{"compound": "Ni12Ge3Sb", "space_group": "No. 123", "system": "Sb-121 Moessbauer spectrometry", "method": "DFT (r2SCAN)", "Sb Mössbauer isomer shift with respect to InSb [mm/s]": 2.87, "electric quadrupole interaction parameter eQV_zz for antimony [mm/s]": -1.54, "Vzz(Sb) [×10²¹ V/m²]": 3.51, "ηQ(Sb)": 0.00}
{"compound": "Sr2ZnSbAs", "space_group": "No. 36", "system": "Sb-121 Moessbauer spectrometry", "method": "r2SCAN+rVV10", "Sb Mössbauer isomer shift with respect to InSb [mm/s]": 1.14, "electric quadrupole interaction parameter eQV_zz for antimony [mm/s]": 9.99, "Vzz(Sb) [×10²¹ V/m²]": -22.8, "ηQ(Sb)": 0.68}